Computed values

formula & space group & system & method & result \\
\hline
MgMnTiS4 & Imma & at 300 K & r2SCAN & cubic force at classical thermal amplitudes (% of harmonic) 21; percentage share of four-phonon interactions in the scattering of heat-conducting phonons 9; percentage of lattice thermal conductivity from wave-like tunnelling 14 \\
Cs20RhAs3S16F8 & Amm2, #38 & - & HSEsol & ΔEf -1.5 eV per atom \\